Calculated properties

At the hybrid DFT (HSE06) level, the Li_{i}–C_{O} center in monoclinic hafnium dioxide in P21/c, monoclinic (remark: the host may rearrange around C_O–Li_i(+7); C_O–Li_i(+7) may not be converged) shows a metastable ε(6+/7+) − Ev of 2.61 eV and a metastable Ec − ε(6+/7+) of 3.08 eV.